Task: estimate the MACE-MPA-0 (machine-learned potential) result for CaTi3O6 (P4/mmm).
Answer: unit cell volume (10 atoms) 116.6 Å³

Q: What does DFT-r2SCAN give for LiIr2Al (Fm-3m)?
A: The volume of the conventional unit cell is 203.0 Å³ and the number of formula units Z is 4.

Task: estimate the SevenNet-l3i5+D3(BJ) (machine-learned potential) result for Mo4Se7S (R3m).
Answer: volume of the unit cell (hexagonal axes) 702.5 Å³ and number of formula units Z 3

Q: What does DFT-PBEsol give for U2Cu4Sb5 (I4/mmm)?
A: The volume of the unit cell is 445.4 Å³ and the number of atoms in the cell is 22.

Q: What does r2SCAN+rVV10 give for (NH4)2MgF4 (P21/c)?
A: The conventional cell volume is 219.9 Å³ and the number of formula units Z is 2.

Q: What does DFT-PBE give for bcc Hg?
A: The volume of the unit cell is 58.76 Å³, the number of atoms in the cell is 2 and the volume per atom is 29.38 Å³.

Q: What does r2SCAN+rVV10 give for β-Li3VO4?
A: The unit cell volume (16 atoms) is 165.4 Å³ and the volume per atom is 10.34 Å³.

Task: estimate the DFT-PBEsol result for Ba2Zn (I4/mcm).
Answer: cell volume 481.6 Å³, number of atoms in the cell 12 and volume per atom 40.13 Å³

Q: What does PET-OMAD-S (machine-learned potential) give for Ba2HfSe4 (I4/mmm)?
A: The conventional cell volume (14 atoms) is 423.2 Å³ and the volume per atom is 30.23 Å³.

Task: estimate the MS2 result for SrAg5 (P6/mmm).
Answer: unit cell volume (6 atoms) 127.3 Å³

Task: estimate the PET-OMAD-S (machine-learned potential) result for Cd2Mg3ZnS6 (Pm).
Answer: cell volume (12 atoms) 272.3 Å³

Task: estimate the DFT-r2SCAN result for In4PSb3 (R3m).
Answer: cell volume V (hexagonal axes) 786.4 Å³ and number of formula units Z 3

Q: What does DFT-PBE give for cubic PbHfO3 (Pm-3m)?
A: The conventional cell volume (5 atoms) is 71.60 Å³ and the volume per atom is 14.32 Å³.

Q: What does DFT-PBEsol give for TaNbPd4 (C2/m)?
A: The volume of the conventional unit cell is 183.1 Å³ and the number of formula units Z is 2.

Q: What does DFT-PBEsol give for PdNiBr6 (R-3) (remark: not the ground state; doubtful)?
A: The cell volume V (hexagonal axes, 24 atoms) is 558.9 Å³.

Task: estimate the PBE+D3 result for ordered ZnS0.5Se0.5 (R3m) (remark: doubtful).
Answer: volume of the unit cell (hexagonal axes, 12 atoms) 250.3 Å³

Task: estimate the DFT-r2SCAN result for V4MnNiIrSn (Pmmm).
Answer: volume of the unit cell 112.9 Å³ and number of formula units Z 1

Q: What does DFT-PBEsol give for CsCl-type RuAl?
A: The cell volume V (Z = 1) is 26.35 Å³ and the volume per atom is 13.17 Å³.

Q: What does MS1 give for CaZr2Ag2 (I4/mmm)?
A: The unit cell volume (Z = 2) is 241.8 Å³.

Q: What does DFT-PBEsol give for KLaInTaO6 (P4mm)?
A: The cell volume (Z = 1) is 136.0 Å³.

Task: estimate the PET-OMAD-S (machine-learned potential) result for InAlTe2 (I4/mcm).
Answer: volume of the unit cell 462.5 Å³, number of formula units Z 4 and volume per atom 28.91 Å³

Q: What does DFT-PBEsol give for LaCu4PO (Cmcm)?
A: The unit cell volume (Z = 4) is 402.4 Å³.

Task: estimate the DFT-PBEsol result for InAl4N4As (I-4).
Answer: volume of the unit cell (20 atoms) 265.3 Å³

Q: What does PET-OMat-S+D3(BJ) (machine-learned potential) give for In3GaSe3S (P3m1)?
A: The cell volume is 219.5 Å³ and the number of formula units Z is 1.

Task: estimate the r2SCAN+rVV10 result for BeAg2GeSe4 (I-42m).
Answer: volume of the conventional unit cell 363.0 Å³ and number of atoms in the cell 16

Q: What does DFT-PBE give for Rb2PtP2 (Cmcm)?
A: The conventional cell volume is 599.2 Å³ and the number of formula units Z is 4.

Q: What does rVV10 give for C2HgN2 (I-42d)?
A: The cell volume V (40 atoms) is 859.7 Å³.

Task: estimate the DFT-r2SCAN result for rock-salt CaTe (Fm-3m).
Answer: unit-cell volume (Z = 4) 260.6 Å³

Q: What does DFT-r2SCAN give for InBiO4 (P2/c)?
A: The unit cell volume (Z = 2) is 156.7 Å³.

Task: estimate the rVV10 result for zircon-type YVO4.
Answer: volume of the conventional unit cell 327.6 Å³, number of atoms in the cell 24 and volume per atom 13.65 Å³

Q: What does revPBE give for tetragonal TlInTe2?
A: The cell volume V is 589.6 Å³, the number of atoms in the cell is 16 and the volume per atom is 36.85 Å³.

Q: What does HSE06+D3(BJ) give for Li2IrBr6 (P-31m)?
A: The conventional cell volume is 216.0 Å³, the number of formula units Z is 1 and the volume per atom is 24.00 Å³.